Computed values

* lead zirconate (001) [Pbam] covered by ScPt3(110) [Pm-3m]: r2SCAN+rVV10 (remark: this method failed a lab check: work of separation) work of separation 1.97 J/m2